First-principles data

HSE run on SrAg2Sn2 in Pmmn finished: formation energy = -0.3 eV per atom